First-principles data

r2SCAN run on Mg3ZnO4 (space group Pm-3m) finished: Mg–O nearest-neighbor distance = 2.11 Å, Zn–O nearest-neighbor distance = 2.11 Å
revTPSS run on Ti2WMoS2Se6 (space group Pmm2) finished: N(E) within ~0.4 eV of EF = 0.554 states/eV per atom
r2SCAN run on SrCdAsF (space group P4/nmm) finished: per-atom electron population of the occupied F(2p) states = 5.8, mean energy of the filled fluorine 2p states measured from the valence band edge = -6.04 eV
PBEsol run on Mn3Pb (space group P6_3/mmc) finished: N(E) within ~0.2 eV of EF = 1.346 states/eV per atom, spin polarisation in the vicinity of the Fermi level = 38.24 %, max. atomic spin moment ms = 1.602 μ_B
r2SCAN run on Cs2PdH3Cl (space group Amm2) finished: ΔEf = -0.73 eV per atom
PBEsol+DMFT run on Hf2V2C3N (space group Pmmm), neutral vanadium vacancy defect (Va_V) (next to 4 C and 2 N), 32-atom simulation cell finished: maximum long-time d-shell magnetic moment in the paramagnetic phase = 0.525 μ_B, max. instantaneous d moment = 1.790 μ_B
HSE06 run on Cd(HSO4)2 (space group P2_1/c) finished: theoretical band gap of the monolayer = 6.50 eV
r²SCAN with HSE06 band edges run on tetragonal double perovskite Sr2GaSbO6, Fe substitutional on Ga (Fe_Ga) finished: zero-phonon transition energy for electron capture by the q = +1 defect = 2.19 eV, reorganisation energy λ for electron capture by a centre of charge +1 = 0.96 eV, avg. phonon energy (e⁻ capture at q = +1) = 80 meV, lower bound on the Huang–Rhys factor S for electron capture in charge state +1 = 11.9
HSE06 run on MgAg2GeS4 (space group I-4) finished: theoretical min. direct gap = 2.466 eV
r²SCAN+U run on BaMnGaF7 (space group C2/c) finished: energy above the convex hull = 0.0 meV/atom, ρ = 4.92 g/cm^3
r2SCAN run on Au8AlSn2 (space group C2/m) finished: ε″ (interband, 3 eV) = 7.4, ε″ (interband, 5 eV) = 4.6
SevenNet-0 (machine-learned potential) run on Pd3Cu5 (space group Cmmm), +1.6% [001] uniaxial strain finished: E_strain = 0.854 meV/atom, uniaxial stress (+ tensile, − compressive) = 1.290 GPa
r²SCAN+rVV10 run on C14H23NO2 (space group P-1) finished: atomic volume = 7.2 Å3/atom
r²SCAN+rVV10 run on Si0.59Ca0.26B0.15O0.85N0.543 glass (remark: a learned potential made the glass) finished: average Born dynamical charge of boron = 1.92 e, average Born dynamical charge of calcium = 2.40 e, average Born dynamical charge of nitrogen = -2.16 e, average Born dynamical charge of oxygen = -1.87 e, average Born dynamical charge of silicon = 3.14 e
r2SCAN run on Sc4Hf3NbN8 (space group R-3m) finished: per-atom electron population of the occupied Sc(3d) states = 1.5, occupied Sc 3d band centre relative to EF = -4.17 eV, per-atom electron population of the occupied Hf(5d) states = 2.2, occupied Hf 5d band centre relative to EF = -4.84 eV, per-atom electron population of the occupied Nb(4d) states = 3.4, occupied Nb 4d band centre relative to EF = -3.82 eV
optB88-vdW run on In2Ga3Al3Sb8 (space group P1), neutral Ga on the In site (Ga_In) (site 1 of 2), 32-atom simulation cell finished: theoretical electronic gap between occupied and empty levels = 0.022 eV